| Crystal | Symmetry | Case | Functional | Remark | Result |
|---|---|---|---|---|---|
| monoclinic C16H6O8Pb2 | C2/m | S incorporated on the O sublattice, on the 8j site with fractional coordinates 0.2, 0.19, 0.79 | r2SCAN+rVV10 with HSE06 band edges | - | (+1/0) defect level above the top of the valence band 0.36 eV; (+1/0) defect level below the bottom of the conduction band 2.89 eV; (0/-1) defect level above the top of the valence band 2.92 eV; (0/-1) defect level below the bottom of the conduction band 0.33 eV |
| triclinic C10H6N2O4 | P-1 | O vacancy, Wyckoff site 2i, x = 0.29, y = 0.43, z = 0.92 | r2SCAN+rVV10 with HSE06 band edges | Its formation energy is below zero at every Fermi level, so either the crystal takes up this defect in bulk, or a competing phase that would limit it isn't listed | (+1/0) defect level above the top of the valence band 0.46 eV; (+1/0) defect level below the bottom of the conduction band 2.38 eV |